First-principles data

r2SCAN+U run on Rb3CrV2O8 in P-3m1 finished: me* (∥ ab) = 2.2 m₀, me*[001] = 37 m₀
DFT-r2SCAN run on Cs3RbAu4 in Pmmm finished: me*[001] = 0.24 m₀, electron effective mass along the b axis = 0.25 m₀, effective mass of electrons along the crystallographic a axis = 0.49 m₀
r2SCAN+rVV10 run on Rb3ErY2Se6 in C2/m finished: effective mass of electrons along the crystallographic a axis = 0.47 m₀, electron effective mass along the b axis = 0.47 m₀, me* (⊥ ab) = 0.69 m₀
r2SCAN+rVV10 run on CsAg2IBr2 in P2_1/m finished: effective mass of electrons at an angle of 2° to [10−1] = 0.36 m₀, effective mass of electrons at an angle of 5° to [101] = 0.43 m₀, electron effective mass along the b axis = 0.46 m₀
r2SCAN+rVV10 run on B2S3 (diboron trisulfide) in P2_1/c finished: electron effective mass along the b axis = 0.54 m₀, electron effective mass m* along a direction tilted 11° from the reciprocal axis a* = 1.1 m₀, me* (11° from [001]) = 2.8 m₀
DFT-r2SCAN run on Mg2Sn3O8 in C2/m finished: electron effective mass m* along a direction tilted 4° from the reciprocal axis a* = 0.37 m₀, electron mass transverse to that direction = 0.31 m₀
DFT-r2SCAN run on CsRb2LaF6 in C2/m finished: electron mass 15° off the a-axis = 0.54 m₀, electron effective mass along the b axis = 0.55 m₀, electron effective mass in a direction tilted 15 degrees from the perpendicular to the ab plane = 0.62 m₀
DFT-r2SCAN run on TcP2O7 in P2_1 finished: effective mass of electrons at an angle of 6° to [10−1] = 4.8 m₀, electron effective mass along the b axis = 5.4 m₀, effective mass of electrons at an angle of 15° to [101] = 26 m₀
r2SCAN+rVV10 run on C8H10N4O2 in P2_1/c finished: effective mass of electrons along the crystallographic a axis = 0.96 m₀, electron effective mass along the b axis = 2.2 m₀
DFT-r2SCAN run on Ag2GeO4 in Fddd finished: me*[001] = 0.57 m₀, effective mass of electrons along the crystallographic a axis = 0.81 m₀, electron effective mass along the b axis = 28 m₀
r2SCAN+rVV10 run on PtGeSeS2 in C2/m finished: electron effective mass along the b axis = 0.35 m₀, effective mass of electrons at an angle of 17° to [101] = 0.43 m₀, effective mass of electrons at an angle of 8° to [10−1] = 0.57 m₀
DFT-r2SCAN run on LiYS2 in R-3m finished: me* (∥ ab) = 0.46 m₀, me*[001] = 0.57 m₀
DFT-r2SCAN run on Ag2NbO2(PO4) in C2/m finished: me* (2° from [001]) = 0.53 m₀, electron effective mass along the b axis = 0.82 m₀, electron effective mass m* along a direction tilted 2° from the reciprocal axis a* = 0.92 m₀
r2SCAN+rVV10 run on CmHBr2 in P6_3/mmc finished: me* (∥ ab) = 14 m₀
DFT-r2SCAN run on ZnAsF5 in C2/c finished: me* (6° from [001]) = 2.1 m₀, electron effective mass m* along a direction tilted 6° from the reciprocal axis a* = 7.8 m₀, electron effective mass along the b axis = 12 m₀
r2SCAN+rVV10 run on Tl2CuHgCl6 in C2/m finished: electron effective mass along the b axis = 1.7 m₀, electron effective mass in a direction tilted 16 degrees from the perpendicular to the ab plane = 12 m₀